Computed values

Q: What does r2SCAN meta-GGA give for Sc2Tl [P63/mmc]?
A: The volume of the conventional unit cell (6 atoms) is 138.1 Å³.

Task: estimate the r2SCAN meta-GGA result for triclinic La3CI6 [No. 2].
Answer: volume of the unit cell (20 atoms) 824.8 Å³ and volume per atom 41.24 Å³

Q: What does r2SCANh give for Pb5Ge3O11 [P3]?
A: The volume of the unit cell is 978.1 Å³ and the number of formula units Z is 3.

Task: estimate the DFT (PBEsol) result for Na2Cd2CTe [Pmm2].
Answer: cell volume (Z = 1) 146.2 Å³

Task: estimate the DFT-LDA result for Pb2Si3C3 [Pm].
Answer: unit cell volume (Z = 1) 122.4 Å³ and volume per atom 15.31 Å³

Task: estimate the r2SCAN+SOC result for tetragonal RuGe2 [No. 140].
Answer: unit cell volume 186.2 Å³ and number of formula units Z 4

Task: estimate the HSE06 hybrid DFT result for BaZr(BO3)2 [R-3c].
Answer: unit cell volume (hexagonal axes) 791.4 Å³ and number of formula units Z 6

Task: estimate the r2SCAN meta-GGA result for monoclinic Bi7SnRu16O48 [No. 8].
Answer: unit cell volume 1799 Å³ and number of atoms in the cell 144

Task: estimate the rMS-RPBEl result for BaZrAs2O8 [P-3].
Answer: unit cell volume 203.4 Å³ and number of atoms in the cell 12

Task: estimate the HSE06 hybrid DFT result for orthorhombic Zn3Al5 [No. 65].
Answer: unit cell volume 257.3 Å³ and number of atoms in the cell 16

Q: What does r2SCAN+U give for monoclinic Hg2Mn3O8 [No. 12]?
A: The unit cell volume is 304.7 Å³ and the number of formula units Z is 2.

Q: What does DFT (PBEsol) give for monoclinic Ti3Co3Ni2Al2 [No. 12]?
A: The conventional cell volume is 245.7 Å³ and the number of atoms in the cell is 20.

Task: estimate the DFT (PBEsol) result for tetragonal CaZnLaAg [No. 99].
Answer: unit-cell volume (Z = 1) 99.34 Å³

Task: estimate the PBEsol+D3(BJ) result for tetragonal ordered NaIn0.5Al0.5S2 [No. 82] (remark: doubtful: it relaxed to a cell whose proportions differ from the given one's by over 8%).
Answer: unit-cell volume 360.8 Å³ and number of atoms in the cell 16

Task: estimate the r2SCAN meta-GGA result for monoclinic SnSi3 [No. 5].
Answer: conventional cell volume 340.1 Å³ and number of formula units Z 4

Task: estimate the r2SCAN meta-GGA result for double perovskite NaBa2OsO6.
Answer: unit cell volume (Z = 4) 567.2 Å³ and volume per atom 14.18 Å³

Task: estimate the r2SCANh result for perovskite KNiF3.
Answer: cell volume V 63.60 Å³ and number of formula units Z 1

Q: What does DFT (PBEsol) give for hexagonal Pt2InSn [No. 187]?
A: The volume of the conventional unit cell is 79.96 Å³ and the number of formula units Z is 1.

Task: estimate the r2SCAN+rVV10 result for orthorhombic InOCl [No. 59].
Answer: unit cell volume 116.2 Å³ and number of formula units Z 2

Task: estimate the MACE-MPA-0 (machine-learned potential) result for rhombohedral LaZrAs2 [No. 166].
Answer: cell volume V (hexagonal axes) 291.2 Å³, number of formula units Z 3 and volume per atom 24.27 Å³

Q: What does CAM-B3LYP give for rhombohedral Ag3TeO3F3 [No. 146] (remark: doubtful: it relaxed to a cell whose proportions differ from the given one's by over 8%)?
A: The cell volume V (hexagonal axes, 30 atoms) is 451.5 Å³ and the volume per atom is 15.05 Å³.

Q: What does HSE06 hybrid DFT give for rhombohedral Sc2SbSe [No. 166]?
A: The unit cell volume (hexagonal axes) is 271.2 Å³, the number of formula units Z is 3 and the volume per atom is 22.60 Å³.

Task: estimate the HSE12s result for BaAg2GeSi [Fmm2].
Answer: volume of the conventional unit cell 452.5 Å³ and number of formula units Z 4

Task: estimate the PET-OMat-S (machine-learned potential) result for orthorhombic Ti2In3 [No. 43].
Answer: volume of the conventional unit cell 820.7 Å³, number of atoms in the cell 40 and volume per atom 20.52 Å³